We ran r2SCAN+D4 on POCl3 (P21/c) and found that its volume of the unit cell is 498.2 Å³, its number of formula units Z is 4 and its volume per atom is 24.91 Å³.
We ran MACE-MPA-0 (machine-learned potential) on the sodium gold silver oxide Na6AuAgO4 (Cmmm) and found that its volume of the conventional unit cell (Z = 4) is 891.6 Å³ and its volume per atom is 18.57 Å³.
When the hafnium titanium nitride HfTi3N2 (Amm2) is calculated with r2SCAN, the cell volume is 156.6 Å³, the number of formula units Z is 2 and the volume per atom is 13.05 Å³.
When the cobalt iridium silicide Co3Ir2Si5 (C2/m) is calculated with PET-MAD-S 1.6 (machine-learned potential), the cell volume V (20 atoms) is 238.2 Å³.
When Ruddlesden–Popper Ta2SrLi2O7 (I4/mmm) is calculated with HSE06, the unit-cell volume (24 atoms) is 284.4 Å³ and the volume per atom is 11.85 Å³.
When GeSi3 (P-4m2) is calculated with GFN1-xTB (tight binding), the conventional cell volume (4 atoms) is 90.22 Å³.
We ran MACE-MPA-0 (machine-learned potential) on the Sr-Pd-Sn compound Sr2PdSn3 (Cm) and found that its cell volume V (Z = 2) is 339.1 Å³.
When the mercury cadmium telluride Hg3Cd2Te5 (R-3m) is calculated with PET-OMat-S (machine-learned potential), the cell volume (hexagonal axes) is 873.3 Å³ and the number of formula units Z is 3.
When the Mg-Au-Al compound MgAu2Al (P4/mmm) is calculated with r2SCAN+SOC, the volume of the unit cell (4 atoms) is 66.61 Å³.
When the rubidium magnesium phosphide RbMg4P3 (R-3m) is calculated with MACE-MPA-0 (machine-learned potential), the unit cell volume (hexagonal axes) is 573.4 Å³ and the number of atoms in the cell is 24.
We ran MS-PBEl on HfGe2N4 (I-42d) and found that its volume of the conventional unit cell is 329.4 Å³, its number of atoms in the cell is 28 and its volume per atom is 11.77 Å³.
We ran r2SCAN on the barium gold hydride BaAu2H4 (P6/mmm) and found that its cell volume V (7 atoms) is 106.3 Å³.